Computed values

double perovskite NaBa2ReO6; HSE06 hybrid DFT; optical permittivity ε_opt 3.88; real part of the refractive index 1.97; optical birefringence 0.000; normal-incidence reflectance below the band gap 0.107; clamped-ion polarisability 16.7 Å³ per formula unit
rhombohedral TiTa(PO4)3 in R3c; r2SCAN meta-GGA (remark: signs depend on the cell's orientation); electronic part of the linear electro-optic coefficient r33 -0.22 pm/V; electronic part of the linear electro-optic coefficient r22 0.25 pm/V; electronic part of the linear electro-optic coefficient r13 0.24 pm/V; electronic part of the linear electro-optic coefficient r51 0.25 pm/V
CoTaB glass (atomic ratio Co:Ta:B = 71:6:23); r2SCAN meta-GGA (remark: a learned potential made the glass; this method failed its lab check); κ_ph at 300 K 0.80 W m⁻¹ K⁻¹
rhombohedral Li3VO4·6H2O in R3; r2SCAN meta-GGA; Fröhlich coupling constant α for electrons 11.2; mean polar LO phonon energy 81 meV
hexagonal Y3WO6(BO3) in P6_3; HSE06 hybrid DFT; calculated bandgap energy 4.9 eV
SrCaNiZn in R3m; r²SCAN+rVV10; (ρλ)_max (worst transport axis) 19.2 ×10⁻¹⁶ Ω m²
wurtzite AlN in P63mc, O on N's site next to Sc on Al's site; HSE06 hybrid DFT; binding energy E_b (energy released on pairing) for O_N[1+] + Sc_Al[0] → (O_N–Sc_Al)[1+] 0.34 eV; binding energy E_b (energy released on pairing) for O_N[0] + Sc_Al[0] → (O_N–Sc_Al)[0] 0.84 eV; binding energy E_b (energy released on pairing) for O_N[1−] + Sc_Al[0] → (O_N–Sc_Al)[1−] 0.66 eV
high-temperature La2WO6, -1.5% biaxial strain in the (001) plane; r2SCAN meta-GGA; calculated bandgap energy 3.3 eV
orthorhombic BiScTe3 in Pnma; HSE06+D3; magnetic moment 0.0 μB/atom
triclinic RbLiSeO3·2H2O in P1; r2SCAN meta-GGA; O 2p electron count per atom (filled states) 5.0; DOS-weighted average of E − E_VBM over occupied O 2p states -2.86 eV
Ba2AlSb2 in Ibam; r²SCAN+rVV10; abs(C_Q) for Al 0.258 MHz; frequency of the uppermost Al NQR line 0.068 MHz; V_zz at the Sb nucleus -15.5 ×10²¹ V/m²; EFG asymmetry parameter η at the Sb site 0.29; abs(C_Q) for Sb 203 MHz; frequency of the uppermost Sb NQR line 60.0 MHz
rhombohedral CdZnTe2 in R3m, -2% biaxial strain in the (0001) plane; optB88-vdW; mean atomic volume 32 A^3/atom
triclinic Rb2AgAsS4 in P-1, (001) surface plane, S-terminated, with Rb beneath, from the bulk band edges; r²SCAN+rVV10; E_vac − E_VBM 4.5 eV
tetragonal LiKSO4 in I-4, on the lattice of LiAgSO4; r2SCAN meta-GGA; lowest Γ-point phonon frequency excluding acoustic modes (imaginary reported as negative) -89.20 cm^-1; one-third of the trace of the high-frequency dielectric tensor 2.142; n_∞ (orientational average) 1.463; signed birefringence (n_ε − n_ω) -0.002; vs experiment: unstrained LiKSO4 (II, P63): size of the birefringence 0.0006 (at 546.1 nm); unstrained LiKSO4 (hexagonal, P63): refractive index 1.4723 (at 589 nm, in the basal plane)
Sr2SiSe2S2 in P21/m, electrons; r²SCAN + SOC; absolute Seebeck coefficient S(T = 600 K) at doping level N = 1e+18 cm⁻³ -599 uV/K; absolute Seebeck coefficient S(T = 600 K) at doping level N = 1e+19 cm⁻³ -402 uV/K; absolute Seebeck coefficient S(T = 600 K) at doping level N = 1e+20 cm⁻³ -212 uV/K; absolute Seebeck coefficient S(T = 600 K) at doping level N = 1e+21 cm⁻³ -89 uV/K
rhombohedral Y3O3S in R-3; r2SCAN meta-GGA; rigidity modulus 61.2 GPa; Young's modulus 155 GPa; Poisson ratio (ν) 0.27; ρ 4.75 g cm⁻³; bulk modulus under hydrostatic loading 112 GPa; universal elastic anisotropy index 0.11
trigonal NaPbNpBr6 in P-31c; r²SCAN+rVV10; valence-band effective DOS at 300 K 7.6e+20 cm^-3; splitting between the top valence band and the next same-spin band 0.00 eV; energy distance to the opposite-spin VBM 1.73 eV
orthorhombic Pt2ZnIn2 in Immm; r2SCAN meta-GGA; abs(C_Q) for In 126 MHz; frequency of the uppermost In NQR line 20.8 MHz
monoclinic Tl2S5 in C2/m; PET-MAD-S 1.6 (machine-learned potential); lowest Γ-point phonon frequency excluding acoustic modes (imaginary reported as negative) -197.1 cm^-1
tetragonal CrSnMoO6 in P4_2nm; r²SCAN+U (remark: without LO-TO splitting); highest Γ-point phonon frequency 790 cm^-1
Sc7Pd2Se2 in Imm2, (010) surface, ending in half a plane of ScSe2 over Sc; r2SCAN meta-GGA; work function φ 3.5 eV
orthorhombic YZn2AlGa in P222_1; PET-OMat-S (machine-learned potential); formation energy -0.4 eV per atom
hexagonal CaAg3In2 in P6_3/mmc; r2SCAN meta-GGA; mean atomic volume 22 A^3/atom
CaAlAsO in P63mc; r2SCAN meta-GGA; Fröhlich coupling constant α for electrons 1.07; conduction-band polaron binding energy 50 meV; electron polaron effective mass 0.42 m_0; Frohlich coupling strength for holes 1.29; binding energy E_pol of a hole polaron 61 meV; h⁺ polaron eff. mass 0.98 m_0